[DFT (r2SCAN)] Fe2HfAl (space group P4/mmm, tetragonal): E_form = -0.17 eV/atom
[LDA+SOC] Kr (krypton) (space group Fm-3m, cubic), at 1 GPa: conduction-band effective mass = 0.43 mₑ [expt.: Kr (solid, Fm-3m) at ambient pressure: electron mass = 0.5 m_e (from Wannier series of methyl iodide impurity, impurity absorption spectra)]
[DFT (r2SCAN)] AgRuO3 (space group Pmmm), 99Ru Mössbauer spectrum: Ru IS vs. Ru metal = -0.07 mm/s, Ru quadrupole coupling constant = -0.08 mm/s, Vzz at the Ru nucleus = -1.01 ×10²¹ V/m², quadrupole asymmetry parameter for ruthenium = 0.48
[DFT (r2SCAN)] Fe3B (space group Cmcm): bulk modulus = 213 GPa
[DFT (r2SCAN)] Au2PBi (space group I-42d, tetragonal): electronic DOS in a window of about ±0.2 eV centered on the Fermi energy = 0.472 states/eV per atom
[HSE06+BSE] MgSnF6 (magnesium hexafluorostannate) (space group Fm-3m, cubic): binding energy of the lowest Q = 0 exciton = 2.636 eV, lowest dipole-allowed exciton energy = 5.668 eV, real part of the complex refractive index at 589 nm with excitonic effects = 1.430
[hybrid DFT (HSE06)] hexagonal La2O3 (space group P-3m1), Y on La's site next to a vacancy of La (remark: the host may rearrange around Y_La–v_La(0); shallow levels aren't counted): upper limit of the stable charge-state range = 0 e
[DFT (r2SCAN)] LaAu2F8 (space group I422, tetragonal) (remark: has imaginary modes; may be too low, without LO-TO splitting): maximum phonon wavenumber = 563 cm-1
[DFT (r2SCAN)] Ca2Ir3AuGa4 (space group P-4m2, tetragonal): modulus of rigidity (G) = 34.0 GPa, Young's modulus E = 93.4 GPa, Poisson's ratio σ = 0.37, mass density = 10.2 g/cm3, B = 122 GPa, universal anisotropy index A^U = 0.29
[DFT (r2SCAN)] Ca2NbN3 (space group C2/c, monoclinic): conduction-band effective mass = 0.57 mₑ
[DFT (r2SCAN)] ScNi4Au (space group F-43m, cubic), +1.2% uniaxial strain along [111]: lowest zone-center optical phonon frequency (negative if imaginary) = 112.7 cm-1
[r2SCAN+rVV10] C16H17BrN2O4 (space group P-1, triclinic): Vzz at the Br nucleus = 74.0 ×10²¹ V/m², quadrupole asymmetry parameter for bromine = 0.05, magnitude of the Br quadrupole coupling constant = 553 MHz, highest NQR transition frequency for Br = 276 MHz
[DFT (r2SCAN)] La2CuAu (space group Amm2, orthorhombic): wavelength of the dip in R(λ) = 410 nm, reflectivity at the bottom of the spectral dip = 36 %
[r2SCAN+U] KFeGe2SiO8 (space group P-1, triclinic): largest atom-resolved magnetic moment = 3.83 Bohr magnetons, magnetisation μ0M = 0.00 T, energy change from FM to the most stable non-FM ordering = -6 meV per magnetic atom
[DFT (r2SCAN)] Ac2Zr2O7 (space group Fd-3m, cubic): average phonon frequency of the Ac atoms = 101 cm-1, average phonon frequency of the Zr atoms = 214 cm-1, average phonon frequency of the O atoms = 381 cm-1
[r2SCAN, harmonic] TiCo4Be3 (space group P4/mmm), element: Co: lowest zone-centre optical mode frequency calculated with r2SCAN (negative if imaginary) = 189 cm-1, largest vibrational wavenumber at the Brillouin-zone centre (r2SCAN, LO shift omitted) = 560 cm-1, lowest phonon frequency at cell-doubling wave vectors from r2SCAN (negative values denote imaginary modes) = 127 cm-1, max. imag. phonon freq. (r2SCAN, listed as negative, 0 if none) = 0 cm-1, maximum phonon frequency (r2SCAN) = 560 cm-1, r²SCAN mean phonon frequency = 328 cm-1